First-principles data

We ran r2SCAN on PrMgPt in P-62m, hexagonal and found that its principal component of the electric field gradient at the magnesium site is 0.77 ×10²¹ V/m², its η_Q(Mg) is 0.41, its magnitude of e²qQ/h at the Mg site is 3.70 MHz and its maximum magnesium nuclear quadrupole resonance (NQR) frequency is 1.08 MHz.
We ran r2SCAN on Sc3CrPd12 in P4/mmm, tetragonal and found that its magnetic moment is 0.00 μB/atom.
When SrMg5Sb4 in P-3m1, trigonal is calculated with r2SCAN+rVV10, the bulk modulus B_0 is 45 GPa.
We ran r2SCAN on cobalt-boron glass (70 at.% Co and 30 at.% B) (remark: a learned potential made the glass; this method failed its lab check) and found that its κ_ph at room temperature is 0.93 W/mK.
We ran r2SCAN on CdGa2SnP4 in I-4, tetragonal and found that its magnetic moment is 0.00 μB/atom.
When Zn6CAs2 in P-31m, trigonal (under 10 GPa) is calculated with HSE06, the calculated energy band gap is 0.00 eV.
When RaCaOsO6 in P312 is calculated with r2SCAN, the electron effective mass for density of states calculations is 1.5 m_e, the N_c at room temperature is 4.5e+19 per cm³, the ΔE to next CB is 0.29 eV, the m_h* is 2.0 m_e, the density of states effective mass of holes is 1.8 m_e and the effective density of states in the valence band at room temperature is 5.9e+19 per cm³.
When Ta6Cr7 in R-3m, rhombohedral is calculated with r2SCAN, the elastic tensor component C11 is 351 GPa, the elastic tensor component C12 is 192 GPa, the elastic tensor component C13 is 186 GPa, the elastic tensor component C33 is 357 GPa, the elastic tensor component C44 is 72.7 GPa and the elastic tensor component C14 is 0.4 GPa.